Simulation summary

r²SCAN predicts that AgKPO4 (space group Pna2_1, #33) has an E above hull of 11 meV/atom, a cohesive energy Ec of 4.45 eV atom⁻¹ and a theoretical density of 3.81 g/cm3. r²SCAN gives double perovskite OsInSr2O6 an E above hull of 0.0 meV/atom, a cohesive energy Ec of 5.35 eV atom⁻¹, a theoretical density of 7.29 g/cm3 and a formation energy per atom including spin-orbit coupling of -2.234 eV atom⁻¹. r²SCAN gives ilmenite cadmium metastannate an E above hull of 1 meV/atom, a cohesive energy Ec of 4.21 eV atom⁻¹, a theoretical density of 7.13 g/cm3 and a formation energy per atom including spin-orbit coupling of -1.638 eV atom⁻¹. When CdSnO3 (perovskite type, Pnma) is measured, the density is 7.615 g/cm³ (X-ray cell volume). r2SCAN+U predicts that MgCd2NpO6 (space group P21/c) has an E above hull of 0.0 meV/atom and a theoretical density of 7.85 g/cm3. r2SCAN+U gives Cu2Ti3SbP6O24 (space group R3, #146) an E above hull of 43 meV/atom, a theoretical density of 3.52 g/cm3 and a formation energy per atom including spin-orbit coupling of -2.443 eV atom⁻¹. r²SCAN gives CsNaSiF6 (space group P312) an E above hull of 29 meV/atom, a cohesive energy Ec of 4.66 eV atom⁻¹ and a theoretical density of 3.06 g/cm3. r²SCAN predicts that Ba3SrP2N6 (space group P-3m1) has an E above hull of 65 meV/atom, a cohesive energy Ec of 4.69 eV atom⁻¹ and a theoretical density of 4.61 g/cm3. r²SCAN gives HfCuTlS3 (space group Cmcm, #63) an E above hull of 0.0 meV/atom, a cohesive energy Ec of 4.70 eV atom⁻¹, a theoretical density of 7.00 g/cm3 and a formation energy per atom including spin-orbit coupling of -1.137 eV atom⁻¹. r²SCAN gives calcium lanthanum sulphide (space group I-42d, #122) an E above hull of 14 meV/atom, a cohesive energy Ec of 5.60 eV atom⁻¹ and a theoretical density of 4.49 g/cm3. In the lab, CaLa2S4 (I-43d) shows a density of 4.524 g/cm³. r2SCAN+rVV10 gives C7H19Cl2IrOP2 (space group Pc, #7) an E above hull of 44 meV/atom, a cohesive energy Ec of 4.08 eV atom⁻¹, a theoretical density of 2.12 g/cm3 and a formation energy per atom including spin-orbit coupling of -0.375 eV atom⁻¹. r2SCAN+rVV10 predicts that UAc2Cs3S6 (space group C2/m, #12) has an E above hull of 10 meV/atom, a cohesive energy Ec of 4.91 eV atom⁻¹, a theoretical density of 5.34 g/cm3 and a formation energy per atom including spin-orbit coupling of -2.026 eV atom⁻¹. r2SCAN+U+rVV10 predicts that MoTl2Br4Cl2 (space group C2/m, #12) has an E above hull of 18 meV/atom, a theoretical density of 5.73 g/cm3 and a formation energy per atom including spin-orbit coupling of -0.919 eV atom⁻¹. r2SCAN+rVV10 gives C13H11N3O3 (space group Pc, #7) an E above hull of 341 meV/atom, a cohesive energy Ec of 5.05 eV atom⁻¹ and a theoretical density of 1.53 g/cm3. r2SCAN+U gives NpIn2Br4Cl2 (space group C2/m, #12) an E above hull of 135 meV/atom and a theoretical density of 4.49 g/cm3. r2SCAN+rVV10 gives Cu2TeCl2 (space group P-1, #2) an E above hull of 21 meV/atom, a cohesive energy Ec of 3.19 eV atom⁻¹, a theoretical density of 5.09 g/cm3 and a formation energy per atom including spin-orbit coupling of -0.511 eV atom⁻¹.